We ran Boltzmann equation in PET-MAD, on a structure that the potential relaxed and DFT didn't on Ca2CuIn2As3 (P-6m2) (temperature: 300) and found that its κ_C/(κ_P + κ_C) at 300 K (phonon BTE, ML potential) is 4 %, its Γ_4ph/Γ_total of heat-carrying modes (300 K, BTE, ML potential) is 6 % and its mean free path above which phonons carry half of the heat at 300 K (Boltzmann transport, machine-learned potential) is 19.9 nm.